{"compound": "orthorhombic antiperovskite Sr3SiO", "method": "HSE06 + SOC", "intrinsic a-axis thermopower at 600 K [μV K⁻¹]": 66, "intrinsic a-axis thermopower at 900 K [μV K⁻¹]": 24, "undoped b-axis Seebeck coefficient at 600 K [μV K⁻¹]": -121, "undoped b-axis Seebeck coefficient at 900 K [μV K⁻¹]": -61, "intrinsic Scc(600 K) [μV K⁻¹]": 89, "intrinsic Scc(900 K) [μV K⁻¹]": 36}
{"compound": "AuSn(10-11) [P6_3/mmc]/aluminum arsenide (110) [F-43m] junction", "method": "r2SCAN+rVV10", "remark": "this method failed a lab check: work of separation", "W_sep [J/m2]": 1.03}
{"compound": "Al0.375Ga0.625As0.1875Sb0.8125/InAs on InAs0.9375P0.0625(001)", "method": "HSE06 + SOC", "conduction-band edge of InAs above that of Al0.375Ga0.625As0.1875Sb0.8125 [eV]": -1.077, "valence-band edge of Al0.375Ga0.625As0.1875Sb0.8125 above that of InAs [eV]": 0.377, "computed band gap of Al0.375Ga0.625As0.1875Sb0.8125 [eV]": 1.006, "computed band gap of InAs [eV]": 0.306}
{"compound": "SnSi10N14", "space_group": "P2_1/m", "method": "HSE06", "computed band gap [eV]": 1.97}
{"compound": "powellite (calcium molybdate)", "system": "hydrogen at an interstitial site", "method": "DD-RSH-CAM", "luminescence band width at 300 K for capture of a hole by the defect with charge 0 [eV]": 0.79}
{"compound": "La5Ru3Zn2", "space_group": "I2_13", "method": "r²SCAN", "average Bader charge of La [e]": 1.08, "average Bader charge of Ru [e]": -1.55, "average Bader charge of Zn [e]": -0.38}
{"compound": "Cs3NaTh2Te6", "space_group": "C2/m", "method": "r2SCAN+rVV10", "size of the Th NMR quadrupolar coupling CQ [MHz]": 645, "highest zero-field quadrupole resonance frequency of the Th nuclei [MHz]": 174}
{"compound": "MgGa2PbN4", "space_group": "I-42m", "system": "using the MgGa2SnN4 cell parameters", "method": "PET-OMAD-S (machine-learned potential)", "lowest Γ-point phonon frequency excluding acoustic modes (imaginary reported as negative) [cm^-1]": 127.0}
{"compound": "Co2MnAl(111) [Fm-3m]/SrGa2Te4(010) [Cccm] junction", "method": "r2SCAN+rVV10", "shortest interatomic distance across the interface [Å]": 2.50, "interface dipole barrier [eV]": 1.02}
{"compound": "HgCd7Te8", "space_group": "F-43m", "system": "indium atom occupying a cadmium lattice site, 24g site at (0.0, 0.25, 0.25)", "method": "r2SCAN+rVV10 with HSE06 band edges", "trap level Et − Ev (+/0) [eV]": 1.27, "trap depth Ec − Et (+/0) [eV]": 0.01}
{"compound": "GdHoCu2O2Se2", "space_group": "P4mm", "method": "r²SCAN", "effective hole mass parallel to the ab plane [m_0]": 0.62, "effective mass of holes in the c direction [m_0]": 2.9}
{"compound": "barium hexafluorogermanate", "space_group": "R-3m", "system": "conduction electrons", "method": "HSE06 + SOC", "S at carrier concentration 1e+18 cm⁻³ and T = 900 K [μV K⁻¹]": -565, "S at carrier concentration 1e+19 cm⁻³ and T = 900 K [μV K⁻¹]": -368, "S at carrier concentration 1e+20 cm⁻³ and T = 900 K [μV K⁻¹]": -182}